Ba5Er8Zn4O21 (space group I4/m)
functional: r2SCAN
average Bader volume per Ba atom: 22.7 Å3
average Bader volume per Er atom: 12.3 Å3
average Bader volume per Zn atom: 9.3 Å3
average Bader volume per O atom: 13.2 Å3